First-principles data

DFT (r2SCAN) gives BaAlSiH (#156) a shear modulus of 41.6 GPa, a Young's modulus of 99.1 GPa, a Poisson ratio of 0.19, a density of 3.78 g/cm³, a hydrostatic bulk modulus of 51.0 GPa and a universal anisotropy index of 0.80.

DFT (r2SCAN) gives scottyite (BaCu2Si2O7) a shear modulus of 43.2 GPa, a Young's modulus of 112 GPa, a Poisson ratio of 0.30, a density of 4.60 g/cm³, a hydrostatic bulk modulus of 90.2 GPa and a universal anisotropy index of 0.96.